Li2HfWO6 (R3)
functional: r2SCAN
conventional cell volume (hexagonal axes, Z = 3): 318.6 Å³
volume per atom: 10.62 Å³

NbRu3Al2 (Cmmm)
functional: HSE06
conventional cell volume: 167.5 Å³
number of formula units Z: 2

CsCuZnSe2 (Cmme)
functional: HSE06
conventional cell volume: 569.2 Å³
number of atoms in the cell: 20

BaSb (P-6m2)
functional: PBEsol
conventional cell volume (4 atoms): 166.1 Å³
volume per atom: 41.52 Å³

K3TeO3F3 (R3)
functional: SevenNet-l3i5 (machine-learned potential)
conventional cell volume (hexagonal axes): 542.9 Å³
number of atoms in the cell: 30
volume per atom: 18.10 Å³

Cu4ZrS4 (I-42m)
functional: r2SCAN
conventional cell volume (Z = 2): 329.8 Å³

Sr2BaBN3 (P4/mmm)
functional: r2SCANh
conventional cell volume (Z = 1): 133.3 Å³

Li2BrI (Cm)
functional: HSE06
conventional cell volume (16 atoms): 460.7 Å³